First-principles data

With PBEsol + SOC, we obtain for Zr₅GeSb₃ (P6₃/mcm) a resistivity rise at 300 K of 0.36 % per K, a resistivity at 77 K of 9.5 μΩ cm, a resistivity of 8nm wire along best of three axes at 300 K of 66 μΩ cm, a current weighted mean free path at 300 K of 4.9 nm, a Drude lifetime at 300 K of 12 fs and an electronic thermal conductivity by Wiedemann Franz at 300 K of 12 W/(m K). With r2SCAN, we obtain for MgPd₅P (P4/mmm) a resistivity rise at 300 K of 0.37 % per K, a resistivity at 77 K of 1.7 μΩ cm, a resistivity of 8nm wire along best of three axes at 300 K of 18 μΩ cm, a current weighted mean free path at 300 K of 18 nm, a Drude lifetime at 300 K of 25 fs and an electronic thermal conductivity by Wiedemann Franz at 300 K of 66 W/(m K). Calculations on LaRhSi2 (Cmcm) with r2SCAN yield a resistivity rise at 300 K of 0.37 % per K, a resistivity at 77 K of 6.0 μΩ cm, a resistivity of 8nm wire along best of three axes at 300 K of 33 μΩ cm, a current weighted mean free path at 300 K of 3.9 nm, a Drude lifetime at 300 K of 6.1 fs and an electronic thermal conductivity by Wiedemann Franz at 300 K of 20 W/(m K). Calculations on ScAu₃ (Pmmn) with PBEsol + SOC yield a resistivity rise at 300 K of 0.35 % per K, a resistivity at 77 K of 3.5 μΩ cm, a resistivity of 8nm wire along best of three axes at 300 K of 29 μΩ cm, a current weighted mean free path at 300 K of 11 nm, a Drude lifetime at 300 K of 15 fs and an electronic thermal conductivity by Wiedemann Franz at 300 K of 41 W/(m K).